Simulation summary

RPBE against the same mixture gives Ba3Ge7S17 (space group P1, no. 1) (compare: mixture) a RPBE formation energy with respect to the mixture of competing phases of 54 meV per atom.